Calculated properties

According to r²SCAN+rVV10, Mn2PS6 (space group P-31m) has a monolayer electron affinity of 5.14 eV, a monolayer total magnetic moment of 5 μB per formula unit, a monolayer thickness between outermost atomic centers of 2.56 Å, a lattice strain on going from bulk to free-standing monolayer of -0.2 %, a repeat distance per layer in the bulk of 5.65 Å and a shortest interatomic distance between layers of 3.61 Å.

At the r²SCAN+rVV10 level, AsAuSe (space group P21/c) shows a monolayer electron affinity of 4.11 eV, a monolayer thickness between outermost atomic centers of 2.03 Å, a repeat distance per layer in the bulk of 4.10 Å and a shortest interatomic distance between layers of 3.36 Å.